DFT results

| Crystal | Space group | Method | Result |
|---|---|---|---|
| Se8 Tl1 V5 | Cm | r2SCAN | other spins edge below the valence band top 0.49 eV; other spins edge above the conduction band bottom 0.49 eV |
| C₁₀H₉N₃ | P-1 | r2SCAN+SOC | valence spin splitting 0.00 meV; valence spin splitting coefficient α 0.00 eV Å; conduction spin splitting 0.00 meV; conduction spin splitting coefficient α 0.00 eV Å |